Simulation summary

a calculation of the electrons' pair interaction (RPA screening on LDA's bands) predicts that AlB2-type BeB₂ has a Fermi-surface-averaged screened Coulomb interaction μ of 0.21.